Simulation summary

Within r²SCAN, CaFe2B6 [No. 71] is found to have a formation energy per atom of -0.4 eV per atom.
Within r²SCAN+rVV10, 1L-PbI2 in contact with ZrC (100) is found to have a work of separation without relaxation of 0.312 J m-2, a monolayer–substrate separation of 3.38 Å, a work function Φ of the contact of 3.94 eV and a ΔE_vac on adding the sheet of -0.154 eV.
Zn substituting for Cd in Mg2CdSe2Te [Cm] (1 in 6) was studied in DFT-LDA (remark: doubtful: it includes the strain energy of another functional's geometry), where its substitution energy E_sub equals 0.1 eV.
Within r²SCAN, a V(Zr)^{×} center in ScZr4N5 [No. 87] (Zr-rich) is found to have a formation energy before geometry optimization of 4.06 eV and a Δμ_tot of 0.0 μ_B.
Within r²SCAN, YScPt4Si2 [No. 38] is found to have a Vzz at the Y nucleus of -3.26 ×10²¹ V/m², an EFG asymmetry parameter η at the Y site of 0.44, a Vzz at the Sc nucleus of 1.08 ×10²¹ V/m², an EFG asymmetry parameter η at the Sc site of 0.93, a Sc quadrupolar coupling constant CQ (absolute value) of 5.76 MHz and a highest Sc NQR frequency of 1.12 MHz.
Within GGA-PBEsol, Cd4ZnHgSe6 [P1] (remark: doubtful: the gap is so narrow that the bands may be inverted) is found to have an effective mass of electrons of 0.03 m_0.
Within r²SCAN, ScCoZn11 [C2/m] is found to have a plasma frequency of 3.36 eV, a root mean square (RMS) electron velocity on the Fermi surface of 4.10 ×10⁵ m/s, a figure of merit ρ0λ of 19.5 ×10⁻¹⁶ Ω m², a smallest principal plasma frequency of 2.97 eV, a Drude plasma energy (maximum over directions) of 3.85 eV and a resistivity–mean free path product along the best axis of 16.9 ×10⁻¹⁶ Ω m².
A (110)-oriented surface of Sn2OF2 [No. 12] (outermost layer F, subsurface Sn) was studied in r²SCAN+rVV10, where its displacement of surface fluorine atoms away from the middle of the slab equals -0.14 Å.
BaCuTiS3 [No. 63] was studied in r²SCAN, where its effective valence band density of states (300 K) equals 4.9e+20 cm^-3, its separation of the two highest valence bands in the VBM spin channel equals 0.00 eV and its energy spacing ΔE between the α- and β-spin valence-band tops equals 0.56 eV.
Within r²SCAN, the (110) surface of Sc3IrZn2 [Cmmm] is found to have a WF of 3.3 eV.
HfIrGe [No. 189] was studied in r²SCAN, where its ρ × λ (worst axis) equals 31.0 ×10⁻¹⁶ Ω m².
amorphous Ga0.9Y0.1O1.5 on 4H-SiC was studied in r²SCAN with hybrid band edges (remark: a learned potential made the glass; this method failed a lab check: barrier for electrons), where its electron injection barrier equals -0.74 eV.
TaNiRh [No. 194] was studied in r²SCAN (remark: metallic, and in good metals electrons carry most of the heat), where its electronic thermal conductivity from the Wiedemann–Franz law at 300 K equals 30 W/(m·K), its ratio of bulk to shear moduli (K/G) equals 2.89, its longitudinal acoustic velocity equals 5.27 km/s, its shear wave velocity equals 2.56 km/s, its average speed of sound equals 2.88 km/s, its Debye temperature θD equals 357 K and its κ_min equals 1.0 W/(m·K).
A Se(Sb) center in orthorhombic ZnSb [No. 61] was studied in r²SCAN with HSE06 band edges, where its transition level ε(1+/1-) measured from the VBM equals 0.22 eV, its transition level ε(1+/1-) measured down from the CBM equals 0.40 eV, its transition level ε(1-/3-) measured from the VBM equals 0.52 eV and its transition level ε(1-/3-) measured down from the CBM equals 0.10 eV.
P4/nmm SnO(001) on Fm-3m MgS(100) was studied in r²SCAN+rVV10, where its work of interfacial separation equals 0.55 J m-2, its d_min (film–substrate) equals 3.08 Å and its interface dipole potential equals -0.45 eV.
Within r²SCAN+rVV10, Sr2NCl3 [C2/m] is found to have a shortest N–N distance of 1.23 Å, a Sr–N nearest-neighbor distance of 2.47 Å and a Sr–Cl nearest-neighbor distance of 2.93 Å.